hexagonal Mg₆MnAs₂ in #189 (uniaxial strain ε = +0.75% along [0001]) was studied in PBEsol+DMFT, where its largest persistent d-electron local moment in the paramagnet equals 3.129 Bohr magnetons and its highest instantaneous on-site magnetic moment of the d electrons equals 3.254 Bohr magnetons.
hexagonal TiAs in #187 (under biaxial strain of -3% in the (0001) plane, other dimensions fixed) was studied in PBEsol+DMFT, where its largest persistent d-electron local moment in the paramagnet equals 0.302 Bohr magnetons, its highest instantaneous on-site magnetic moment of the d electrons equals 1.629 Bohr magnetons and its quasiparticle mass enhancement equals 1.246.
Within PBEsol+DMFT, PdPtSe2 in Pmmm (on the lattice of PdPtS2) is found to have a largest persistent d-electron local moment in the paramagnet of 0.000 Bohr magnetons, a highest instantaneous on-site magnetic moment of the d electrons of 0.783 Bohr magnetons and a quasiparticle mass enhancement of 1.017.
Within PBEsol+DMFT, tetragonal ZnCoS₂ in #115 (cell parameters taken from ZnCoSe₂) is found to have a largest persistent d-electron local moment in the paramagnet of 2.819 Bohr magnetons and a highest instantaneous on-site magnetic moment of the d electrons of 2.857 Bohr magnetons.